First-principles data

Within LDA, KBiTi2O6 (Pmm2) is found to have a cell volume V of 118.9 Å³ and a number of formula units Z of 1.